Within r²SCAN, La₄ScMg (space group No. 123) (remark: metallic, and in good metals electrons carry most of the heat) is found to have a B/G of 1.49, a compressional wave velocity of 3.19 km/s, a transverse wave speed cT of 1.90 km/s, a mean sound velocity vm of 2.10 km/s, a Debye temperature θD of 194 K and a minimum lattice contribution to the thermal conductivity of 0.37 W m⁻¹ K⁻¹.

The Li_{Be} defect in chalcopyrite BeGeP₂ (under the most favorable growth conditions for the defect) was studied in r2SCAN with HSE06 band edges, where its formation energy at the VBM for charge state 0 equals 1.75 eV and its formation energy at the VBM for charge state -1 equals 1.80 eV.